Computed values

triclinic LiHgZn₂AlS₅ [P1] was studied in PBEsol with ACBN0's U's, where its DFT+U band gap with Hubbard U values from ACBN0 equals 3.13 eV.